According to r2SCAN+U, trigonal Ba3CoPu2O9 (space group P-3m1, no. 164) has an electron mass (in the ab plane) of 21 m_e.
According to r²SCAN, the (001) surface of Sc6Se2S (space group P21/c) (ending in Se over Sc) has a work function of 2.7 eV.
At the HSE06+D3 level, orthorhombic PF3 (space group Ama2, no. 40) (2 GPa) (remark: doubtful) shows a hole mass (harmonic mean over directions) of 5.480 m_e.
At the r²SCAN level, rhombohedral Sc8GeSe4S3 (space group R-3m, no. 166) shows a shear modulus of 56.4 GPa, a Young's modulus of 140 GPa, a Poisson ratio of 0.24, a density of 4.50 g/cm³, a hydrostatic bulk modulus of 91.4 GPa and a universal anisotropy index of 0.76.
According to r2SCAN+rVV10, monoclinic C13H13N3O4 (space group Pc, no. 7) has a computed band gap of 1.9 eV.
At the PBEsol level, trigonal NaSc6N2 (space group P-3m1, no. 164) shows an energy of formation of -0.9 eV per atom.
At the r2SCAN+rVV10 with HSE06 band edges level, monoclinic Ga2O3(100) covered by Ta(110) (remark: this method failed a lab check: a barrier's change between two metals on one substrate) shows an electron barrier of 0.0788 eV and a hole barrier of 4.09 eV.
At the r²SCAN level, PdAs2 (space group Pa-3) shows a bulk modulus of 122 GPa.
At the r2SCAN+rVV10 with HSE06 band edges level, Ga vacancy in GaPoBr (space group P21/c) (in the growth that favours it most) shows a formation energy with Fermi level in mid gap of 1.92 eV.
According to r2SCAN with spin–orbit coupling, electrons in Cu2S (space group P43212) (remark: The undoped crystal's own electrons and holes change the coefficient by 10 μV/K or more up to 10¹⁸ per cm³ at 900 K, and the second set's often at heavier doping and lower temperature too. Those values hang on the gap, and on giving electrons and holes the same relaxation time. r2SCAN usually makes a gap too narrow) has a highest power factor over relaxation time (with a coefficient of at least 100 microvolt per K, 300 K) of 2.2 ×10¹⁰ W/(m K² s) and a highest power factor over relaxation time (with a coefficient of at least 100 microvolt per K, 600 K) of 11 ×10¹⁰ W/(m K² s).
At the r²SCAN level, EuCu (space group Pnma) (remark: metallic, and in good metals electrons carry most of the heat) shows a bulk over shear modulus of 2.13, a longitudinal sound speed of 2.92 km/s, a transverse sound speed of 1.57 km/s, a mean sound speed of 1.75 km/s, a Debye temperature of 179 K and a minimum lattice thermal conductivity of 0.40 W/(m K).
According to r²SCAN, orthorhombic LaCoAl4 (space group Pmma, no. 51) has a plasma energy of 1.7 eV, a root mean square Fermi speed of 0.33 ×10⁶ m/s, a states of both spins at Fermi level of 0.18 per eV per atom, a transport electron phonon coupling of 0.16, a phonon energy below which half of the transport coupling lies of 21 meV and a phonon energy below which half of the resistivity at 77 K lies of 13 meV.
According to r²SCAN, tetragonal Ba3LaO4 (space group I4/mmm, no. 139) has a bulk modulus of 86 GPa.
According to r2SCAN+rVV10, monoclinic C18H13Br2Cl (space group C2, no. 5) has a field gradient Vzz (Cl) of 34.8 ×10²¹ V/m², a field gradient's asymmetry (Cl) of 0.13, a quadrupole coupling size (Cl) of 68.7 MHz and a highest NQR line (Cl) of 34.4 MHz.
At the r²SCAN level, orthorhombic BiGa2RuO8 (space group Cmmm, no. 65) shows a rms displacement along one axis at 0 K (Bi) of 0.027 Å, a rms displacement along one axis at 0 K (Ga) of 0.037 Å, a rms displacement along one axis at 0 K (Ru) of 0.028 Å and a rms displacement along one axis at 0 K (O) of 0.054 Å.
At the PET-OMat-S (machine-learned potential) level, hexagonal NaNbTe2 (space group P-6m2, no. 187) shows a lowest optical phonon at the zone centre (negative if imaginary) of 95.35 cm⁻¹, a mean lattice thermal conductivity at 300 K of 3.814 W/(m K), a lattice thermal conductivity across the c axis at 300 K of 5.047 W/(m K), a lattice thermal conductivity along the c axis at 300 K of 1.346 W/(m K) and a mean lattice thermal conductivity at 300 K with a single isotope of each element of 3.864 W/(m K).
According to r2SCAN with spin–orbit coupling, tetragonal FrNaPo (space group P4/nmm, no. 129) has a valence spin splitting of 0.00 meV, a valence spin splitting coefficient α of 0.00 eV Å, a conduction spin splitting of 0.00 meV and a conduction spin splitting coefficient α of 0.00 eV Å.
According to r2SCAN+rVV10, trigonal ordered Mg0.8Cd0.2Se (space group P3m1, no. 156) has a shear modulus of 16.1 GPa, a Young's modulus of 43.7 GPa, a Poisson ratio of 0.36, a density of 3.78 g/cm³, a hydrostatic bulk modulus of 51.2 GPa and a universal anisotropy index of 0.09.
According to HSE06 with spin–orbit coupling, electrons in ThSe2 (space group Pnma) has a Seebeck coefficient at 600 K (doping 1e+18 per cm³) of -521 μV/K, a Seebeck coefficient at 600 K (doping 1e+19 per cm³) of -324 μV/K and a Seebeck coefficient at 600 K (doping 1e+20 per cm³) of -139 μV/K.
At the SevenNet-0 (machine-learned potential) level, a neutral N interstitial in cubic Ni7Sn (space group Fm-3m, no. 225) (supercell size: 32 atoms, chemical potential limit: Sn-rich) shows a defect formation energy of 0.1 eV.
According to r2SCAN with HSE06 band edges, a Ho self-interstitial in monoclinic HoTaO4 (space group C2/c, no. 15) (defect formation energy minimized over growth conditions) has a formation energy with Fermi level at valence band top (charge +3) of -6.00 eV, a formation energy with Fermi level at valence band top (charge +2) of -2.25 eV, a formation energy with Fermi level at valence band top (charge +1) of 1.86 eV and a formation energy with Fermi level at valence band top (charge 0) of 6.60 eV.
At the r²SCAN level, NaOsO2F2 (space group P21/c) shows a sizes of spin moments (with spin-orbit coupling, Os) of 0.86 μB.
At the r²SCAN level, Mo2GeCAs (space group R3m) shows an energy of formation of 0.2 eV per atom.
According to HISS, tetragonal As2OS2 (space group P4/nmm, no. 129) (remark: doubtful: the k-points may have missed a band edge, or a crossing of bands) has a computed smallest direct gap of 0.244 eV.